Calculated properties

Within r2SCAN meta-GGA, Co5ZnGe3 in #193 is found to have a ΔE_hull of 103 meV/atom, an E_coh of 4.06 eV per atom, a total DOS at the Fermi energy of 0.44 per eV per atom, a bare Sommerfeld coefficient of 9.27 mJ/(mol K²) and a mass density of 9.05 g/cc.

VNi6Rh2 in #12 was studied in r2SCAN meta-GGA, where its ΔE_hull equals 39 meV/atom, its E_coh equals 4.95 eV per atom, its total DOS at the Fermi energy equals 0.82 per eV per atom, its bare Sommerfeld coefficient equals 17.37 mJ/(mol K²) and its mass density equals 9.73 g/cc.

Within r2SCAN meta-GGA, YAu5 in P-62m is found to have a ΔE_hull of 71 meV/atom, an E_coh of 3.99 eV per atom, a total DOS at the Fermi energy of 0.46 per eV per atom, a bare Sommerfeld coefficient of 6.60 mJ/(mol K²), a mass density of 15.58 g/cc and a formation energy per atom including spin-orbit coupling of -0.448 eV per atom.

Within r2SCAN meta-GGA, Sc8BiSb2 in C2/m is found to have a ΔE_hull of 113 meV/atom, an E_coh of 4.16 eV per atom, a total DOS at the Fermi energy of 0.59 per eV per atom, a bare Sommerfeld coefficient of 15.2 mJ/(mol K²), a mass density of 5.21 g/cc and a formation energy per atom including spin-orbit coupling of -0.546 eV per atom.

Within r2SCAN meta-GGA, TaRuRhGe in #119 is found to have a ΔE_hull of 50 meV/atom, an E_coh of 6.37 eV per atom, a total DOS at the Fermi energy of 0.21 per eV per atom, a bare Sommerfeld coefficient of 1.92 mJ/(mol K²), a mass density of 12.93 g/cc and a formation energy per atom including spin-orbit coupling of -0.482 eV per atom.

Within r2SCAN meta-GGA, Sc2Co5NiB2 in #127 is found to have a ΔE_hull of 79 meV/atom, an E_coh of 5.19 eV per atom, a total DOS at the Fermi energy of 0.48 per eV per atom, a bare Sommerfeld coefficient of 11.4 mJ/(mol K²) and a mass density of 7.08 g/cc.

Within r2SCAN meta-GGA, Ni2Ru2Ir5 in #2 is found to have a ΔE_hull of 56 meV/atom, an E_coh of 6.37 eV per atom, a total DOS at the Fermi energy of 1.05 per eV per atom, a bare Sommerfeld coefficient of 22.32 mJ/(mol K²), a mass density of 17.75 g/cc and a formation energy per atom including spin-orbit coupling of 0.008 eV per atom.

MoCr2Rh5 in #139 was studied in r2SCAN meta-GGA, where its ΔE_hull equals 100 meV/atom, its E_coh equals 5.08 eV per atom, its total DOS at the Fermi energy equals 0.89 per eV per atom, its bare Sommerfeld coefficient equals 16.80 mJ/(mol K²) and its mass density equals 10.76 g/cc.